rVV10 gives C12H16NiO2S8 (space group P-1, no. 2) a unit cell volume of 470.1 Å³, a number of formula units Z of 1 and a volume per atom of 12.05 Å³.

r2SCAN meta-GGA gives CoIn8 (space group I422, no. 97) a unit cell volume of 447.3 Å³ and a number of formula units Z of 2.

r2SCAN meta-GGA gives SrAl2Sb2O7 (space group R-3, no. 148) a volume of the conventional unit cell (hexagonal axes, 36 atoms) of 578.9 Å³.

SevenNet-l3i5 (machine-learned potential) gives NaLaVO4 (space group I4mm, no. 107) a unit cell volume (Z = 2) of 183.9 Å³.

MS2 predicts that omega-Zr has a cell volume V of 68.39 Å³ and a number of atoms in the cell of 3.

BEEF-vdW predicts that VWZn (space group P3m1, no. 156) has a cell volume V of 44.19 Å³ and a number of atoms in the cell of 3.

PET-OMAD-S (machine-learned potential) predicts that PtAu (space group Pm, no. 6) has a conventional cell volume (Z = 4) of 127.2 Å³.

r2SCAN meta-GGA gives NaCaAl4 (space group R-3m, no. 166) a cell volume (hexagonal axes) of 749.9 Å³ and a number of atoms in the cell of 36.